Computed values

formula; symmetry; functional; remark; result
lithium scandium telluride LiScTe2; P3m1, no. 156; r2SCAN; -; volume of the conventional unit cell (4 atoms) 114.3 Å³
antifluorite Rb2O; -; PBE; -; "volume of the conventional unit cell (Z = 4) 324.5 Å³; volume per atom 27.04 Å³"
La-Ga compound LaGa4; Imma, no. 74; r2SCAN; -; "volume of the conventional unit cell 412.4 Å³; number of atoms in the cell 20"
lanthanum iridium carbide LaIrC2; P4_1, no. 76; r2SCAN; -; "volume of the conventional unit cell 243.7 Å³; number of atoms in the cell 16"
La3PI3; I4132; r2SCAN+rVV10; -; "volume of the conventional unit cell 1934 Å³; number of formula units Z 8"
Pd-Al-In compound Pd6AlIn; Fm-3m, no. 225; SCAN+rVV10; -; "volume of the conventional unit cell 480.0 Å³; number of atoms in the cell 32"
CaB2SiO6; R-3, no. 148; HSE06; -; "volume of the conventional unit cell (hexagonal axes) 283.2 Å³; number of atoms in the cell 30; volume per atom 9.439 Å³"
Zn14I2O21; P-31m, no. 162; r2SCAN; -; volume of the conventional unit cell (37 atoms) 415.5 Å³
rubidium potassium mercury fluoride RbKHg2F6; Pmc2_1, no. 26; r2SCAN+rVV10; -; "volume of the conventional unit cell 348.0 Å³; number of formula units Z 2"
HfSn2O6; Pmma; r2SCAN; -; "volume of the conventional unit cell 441.4 Å³; number of atoms in the cell 36; volume per atom 12.26 Å³"
tin arsenide Sn4As3; R-3m, no. 166; r2SCAN0; -; "volume of the conventional unit cell (hexagonal axes, 21 atoms) 532.8 Å³; volume per atom 25.37 Å³"
Ti4AsSb2Bi; P2/m, no. 10; PBEsol; -; "volume of the conventional unit cell 163.0 Å³; number of atoms in the cell 8"
tin germanide SnGe3; R3m, no. 160; PBE; -; "volume of the conventional unit cell (hexagonal axes) 325.4 Å³; number of formula units Z 3; volume per atom 27.11 Å³"
hcp Rh; P63/mmc; r2SCAN; -; volume of the conventional unit cell (2 atoms) 27.52 Å³
manganese vanadium oxide Mn2V2O7; C2/m, no. 12; LDA; -; volume of the conventional unit cell (22 atoms) 253.6 Å³
Mo-Zn compound MoZn5; P-62m, no. 189; HSE06; -; volume of the conventional unit cell (6 atoms) 87.95 Å³
calcium yttrium silver telluride CaYAgTe3; Cmcm, no. 63; r2SCAN+SOC; -; "volume of the conventional unit cell 717.3 Å³; number of atoms in the cell 24"
aluminum indium gallium oxide AlInGa2O6; P-3m1, no. 164; PBE; -; "volume of the conventional unit cell 110.6 Å³; number of atoms in the cell 10"
lead chromium rhenium oxide Pb2CrReO6; Fm-3m, no. 225; PBEsol; doubtful; "volume of the conventional unit cell 478.8 Å³; number of atoms in the cell 40"
In2AlAs2Sb; I-4m2; PBE; -; volume of the conventional unit cell (12 atoms) 353.6 Å³
Ba-Hg-Sn compound Ba2HgSn; Fm-3m, no. 225; r2SCAN; -; "volume of the conventional unit cell (Z = 4) 602.4 Å³; volume per atom 37.65 Å³"
CuHfO3; R-3; PBEsol; -; "volume of the conventional unit cell (hexagonal axes) 335.5 Å³; number of formula units Z 6"
GaHf4Ge3Te4; P-42m; r2SCAN; -; volume of the conventional unit cell (Z = 1) 283.6 Å³
WSSe; Cm, no. 8; PBE+D3(BJ); -; volume of the conventional unit cell (Z = 4) 224.5 Å³